Simulation summary

* C7H4ClFO (P21/c): DFT-HSE06 calculated band gap 4.11 eV
* tetragonal Al1 Ga1 Mn1 Se4 (I-4, no. 82): r²SCAN+rVV10 and HSE06 strongest IR peak position 346 cm⁻¹, intensity of the strongest infrared line 640 km/mol, summed IR intensity ΣI_IR 1715 km/mol, wavenumber of the highest-lying longitudinal polar phonon 385 cm⁻¹